First-principles data

[DFT (r2SCAN)] Sc2Pt2Bi in P4/mbm: distance to the convex hull = 94 meV per atom, cohesive energy = 5.41 eV/atom, total density of states (TDOS) at EF = 0.46 per eV per atom, Sommerfeld constant without mass enhancement = 5.40 mJ/(mol K²), density = 11.53 g/cm3, energy of formation including the spin-orbit interaction = -1.015 eV/atom
[PBEsol+DMFT] Rh3Cu2Ag2 in No. 139: Sommerfeld coefficient γ = 20.811 mJ/(mol K²)
[PET-OMAD-S (machine-learned potential)] B5N4Sb in No. 82: lowest zone-centre optic mode frequency (negative when imaginary) = 301.2 cm⁻¹, average linear thermal expansion coefficient at 300 K = 5.663 10⁻⁶/K, basal-plane linear expansion coefficient α⊥ at 300 K = 4.920 10⁻⁶/K, linear thermal expansivity along c at 300 K = 7.151 10⁻⁶/K, heat-capacity-weighted average of the mode Grüneisen parameters at 300 K = 1.397, Cp at 300 K = 127.6 J/(mol K)
[DFT (r2SCAN)] YUAsO in No. 129: distance to the convex hull = 439 meV per atom, cohesive energy = 5.70 eV/atom, total density of states (TDOS) at EF = 0.59 per eV per atom, Sommerfeld constant without mass enhancement = 5.52 mJ/(mol K²), density = 8.55 g/cm3, energy of formation including the spin-orbit interaction = -1.870 eV/atom
[DFT (r2SCAN)] Ni6Ge2H in No. 225: distance to the convex hull = 0.0 meV per atom, cohesive energy = 4.45 eV/atom, total density of states (TDOS) at EF = 0.36 per eV per atom, Sommerfeld constant without mass enhancement = 7.65 mJ/(mol K²), density = 9.16 g/cm3
[DFT (r2SCAN)] La4Au9Al13 in No. 187: distance to the convex hull = 0.0 meV per atom, cohesive energy = 4.33 eV/atom, total density of states (TDOS) at EF = 0.38 per eV per atom, Sommerfeld constant without mass enhancement = 23.1 mJ/(mol K²), density = 8.71 g/cm3, energy of formation including the spin-orbit interaction = -0.785 eV/atom
[r²SCAN+rVV10] Cu(HSeO3)2 in No. 14: heat capacity Cv at 50 K = 41 J/(mol K), heat capacity Cv at 100 K = 85 J/(mol K), heat capacity Cv at 200 K = 143 J/(mol K), heat capacity Cv at 298 K = 179 J/(mol K), heat capacity Cv at 600 K = 229 J/(mol K), heat capacity Cv at 1000 K = 250 J/(mol K)
[DFT (r2SCAN)] Li8CeO6 in No. 148: vibrational entropy at 50 K = 8 J/(mol K), vibrational entropy at 100 K = 42 J/(mol K), vibrational entropy at 200 K = 142 J/(mol K), vibrational entropy at 298 K = 242 J/(mol K), vibrational entropy at 600 K = 464 J/(mol K), vibrational entropy at 1000 K = 645 J/(mol K)
[r²SCAN+rVV10] NiTh6Cl15 in No. 229: distance to the convex hull = 44 meV per atom, cohesive energy = 5.05 eV/atom, total density of states (TDOS) at EF = 0.20 per eV per atom, Sommerfeld constant without mass enhancement = 10.6 mJ/(mol K²), density = 4.79 g/cm3, energy of formation including the spin-orbit interaction = -2.198 eV/atom
[PBEsol+DMFT] RuNiPd4 in No. 38: Sommerfeld coefficient γ = 38.016 mJ/(mol K²)
[PBEsol+DMFT] ZrTiN2 in No. 141: Sommerfeld coefficient γ = 4.728 mJ/(mol K²)
[PBEsol+DMFT] Mn5Ir4 in No. 139, at 6 GPa (remark: not the ground state): Sommerfeld coefficient γ = 65.223 mJ/(mol K²)
[DFT (r2SCAN)] NiPt2Zn3 in P-3m1: distance to the convex hull = 42 meV per atom, cohesive energy = 3.88 eV/atom, total density of states (TDOS) at EF = 0.38 per eV per atom, Sommerfeld constant without mass enhancement = 5.34 mJ/(mol K²), density = 13.31 g/cm3, energy of formation including the spin-orbit interaction = -0.449 eV/atom
[PBEsol+DMFT at 600 K] Sr4SnRuO8 in No. 123: minimum of the magnetic-ion character at the VBM and at the CBM (DMFT, 0 if gapless or if the gap is set by a wide band) = 0.00 %, electronic heat capacity coefficient by DMFT = 29 mJ/(mol K²)
[DFT (r2SCAN)] MoO3 in No. 173: vibrational entropy at 100 K = 16.4 J/(mol K), vibrational entropy at 200 K = 45.6 J/(mol K), vibrational entropy at 298 K = 71.2 J/(mol K), vibrational entropy at 600 K = 128.4 J/(mol K), vibrational entropy at 1000 K = 176.0 J/(mol K); vs measured: MoO3 (Pnma): standard entropy 18.68 cal/(mol K) (298 K)
[DFT (r2SCAN)] BaCu8P4 in No. 87: vibrational entropy at 50 K = 55 J/(mol K), vibrational entropy at 100 K = 161 J/(mol K), vibrational entropy at 200 K = 332 J/(mol K), vibrational entropy at 298 K = 447 J/(mol K), vibrational entropy at 600 K = 666 J/(mol K), vibrational entropy at 1000 K = 828 J/(mol K)
[DFT (r2SCAN)] La2Ga3Si2 in C2/m: distance to the convex hull = 174 meV per atom, cohesive energy = 4.22 eV/atom, total density of states (TDOS) at EF = 0.34 per eV per atom, Sommerfeld constant without mass enhancement = 5.53 mJ/(mol K²), density = 5.87 g/cm3
[r²SCAN+rVV10] Hf3VS8 in No. 12: distance to the convex hull = 67 meV per atom, cohesive energy = 5.69 eV/atom, total density of states (TDOS) at EF = 0.07 per eV per atom, Sommerfeld constant without mass enhancement = 2.0 mJ/(mol K²), density = 5.34 g/cm3, energy of formation including the spin-orbit interaction = -1.555 eV/atom
[PBEsol+DMFT] RuCo2GeSi2 in No. 38, +2% uniaxial strain along [001], other dimensions held: Sommerfeld coefficient γ = 19.086 mJ/(mol K²)
[r²SCAN+rVV10] NaPu2Cl8 in C2/m: distance to the convex hull = 31 meV per atom, cohesive energy = 3.98 eV/atom, total density of states (TDOS) at EF = 0.95 per eV per atom, Sommerfeld constant without mass enhancement = 24.8 mJ/(mol K²), density = 4.25 g/cm3, energy of formation including the spin-orbit interaction = -2.247 eV/atom
[DFT (r2SCAN)] Zr2AsPS2 in Imm2: distance to the convex hull = 1 meV per atom, cohesive energy = 5.37 eV/atom, total density of states (TDOS) at EF = 0.17 per eV per atom, Sommerfeld constant without mass enhancement = 2.40 mJ/(mol K²), density = 5.21 g/cm3
[DFT (r2SCAN)] Sc2PdGa in No. 225: distance to the convex hull = 17 meV per atom, cohesive energy = 4.53 eV/atom, total density of states (TDOS) at EF = 0.61 per eV per atom, Sommerfeld constant without mass enhancement = 5.72 mJ/(mol K²), density = 6.00 g/cm3
[DFT (r2SCAN)] Sr2RhZn5 in No. 107: distance to the convex hull = 99 meV per atom, cohesive energy = 2.28 eV/atom, total density of states (TDOS) at EF = 0.57 per eV per atom, Sommerfeld constant without mass enhancement = 10.80 mJ/(mol K²), density = 5.39 g/cm3
[PBEsol+DMFT] Al6MoWCo4 in No. 139, on the lattice of Ti6MoWCo4: Sommerfeld coefficient γ = 56.00 mJ/(mol K²)